First-principles data

monoclinic CeH2CP2O6 in C2/m
functional: r2SCAN+U
pressure coefficient of the band gap dE_g/dP: 13.8 meV/GPa
calculated hydrostatic deformation potential of the gap (dE_g/dlnV): -0.62 eV
bulk modulus: 44.8 GPa

triclinic Ni1 Se5 Zn4 in P1
functional: r2SCAN meta-GGA
pressure coefficient of the band gap dE_g/dP: -26.2 meV/GPa
calculated hydrostatic deformation potential of the gap (dE_g/dlnV): 1.68 eV
calculated direct band gap deformation potential ∂Eg,dir/∂ln V: 0.92 eV
logarithmic volume derivative of the magnetic moment: 0.36
bulk modulus: 64.0 GPa

orthorhombic Fe1 Mg1 O4 Sn1 in Imma
functional: r2SCAN+U
pressure coefficient of the band gap dE_g/dP: 16.2 meV/GPa
calculated hydrostatic deformation potential of the gap (dE_g/dlnV): -2.41 eV
calculated direct band gap deformation potential ∂Eg,dir/∂ln V: -2.32 eV
logarithmic volume derivative of the magnetic moment: 0.06
bulk modulus: 149 GPa

tetragonal Ag4 Se4 Zr1 in I-42m
functional: r2SCAN+rVV10
pressure coefficient of the band gap dE_g/dP: 33.2 meV/GPa
calculated hydrostatic deformation potential of the gap (dE_g/dlnV): -1.63 eV
calculated direct band gap deformation potential ∂Eg,dir/∂ln V: -1.15 eV
bulk modulus: 49.3 GPa

orthorhombic F5 Ga1 Pd1 in Immm
functional: r2SCAN meta-GGA
pressure coefficient of the band gap dE_g/dP: -12.7 meV/GPa
calculated hydrostatic deformation potential of the gap (dE_g/dlnV): 1.31 eV
calculated direct band gap deformation potential ∂Eg,dir/∂ln V: 1.32 eV
logarithmic volume derivative of the magnetic moment: 0.13
bulk modulus: 103 GPa

cubic beryllium monoxide (BeO) in F-43m
functional: r2SCAN meta-GGA
pressure coefficient of the band gap dE_g/dP: 9.7 meV/GPa
calculated hydrostatic deformation potential of the gap (dE_g/dlnV): -2.20 eV
calculated direct band gap deformation potential ∂Eg,dir/∂ln V: -11.1 eV
bulk modulus: 226 GPa
experiment: BeO (wurtzite, P63mc): bulk modulus = 212 GPa (isothermal)

Rb2NaTiF6 in Immm
functional: r2SCAN+U
pressure coefficient of the band gap dE_g/dP: -8.0 meV/GPa
calculated hydrostatic deformation potential of the gap (dE_g/dlnV): 0.37 eV
calculated direct band gap deformation potential ∂Eg,dir/∂ln V: 0.36 eV
logarithmic volume derivative of the magnetic moment: 0.02
bulk modulus: 46.7 GPa

monoclinic Cl1 Dy1 S1 in P21/c
functional: r2SCAN meta-GGA
remark: 4f levels left out
pressure coefficient of the band gap dE_g/dP: -59.3 meV/GPa
calculated hydrostatic deformation potential of the gap (dE_g/dlnV): 3.45 eV
bulk modulus: 58.2 GPa

GaAlSeS in P3m1
functional: r2SCAN+rVV10
pressure coefficient of the band gap dE_g/dP: -226 meV/GPa
calculated hydrostatic deformation potential of the gap (dE_g/dlnV): 5.86 eV
calculated direct band gap deformation potential ∂Eg,dir/∂ln V: 1.45 eV
bulk modulus: 25.9 GPa

orthorhombic Swarts reagent (SbF3) in Pnma
functional: r2SCAN+rVV10
pressure coefficient of the band gap dE_g/dP: -17.8 meV/GPa
calculated hydrostatic deformation potential of the gap (dE_g/dlnV): 0.37 eV
calculated direct band gap deformation potential ∂Eg,dir/∂ln V: 0.33 eV
bulk modulus: 20.5 GPa

rhombohedral Al2 Co1 Se4 in R-3m
functional: r2SCAN+rVV10
pressure coefficient of the band gap dE_g/dP: -43.9 meV/GPa
calculated hydrostatic deformation potential of the gap (dE_g/dlnV): 1.56 eV
calculated direct band gap deformation potential ∂Eg,dir/∂ln V: 1.52 eV
logarithmic volume derivative of the magnetic moment: 0.12
bulk modulus: 35.4 GPa

monoclinic Ba1 F8 Sc2 in C2/m
functional: r2SCAN meta-GGA
pressure coefficient of the band gap dE_g/dP: 27.2 meV/GPa
calculated hydrostatic deformation potential of the gap (dE_g/dlnV): -2.93 eV
calculated direct band gap deformation potential ∂Eg,dir/∂ln V: -2.93 eV
bulk modulus: 108 GPa